r2SCAN run on Mo3Ti3Ge2Si in #189 finished: G-modulus = 81.2 GPa, E-modulus = 212 GPa, Poisson's ratio = 0.31, ρ = 7.24 g/cm3, incompressibility K = 184 GPa, universal elastic anisotropy (AU) = 0.04
r2SCAN run on Fe6GeSb3 in #160 finished: G-modulus = 51 GPa, E-modulus = 133 GPa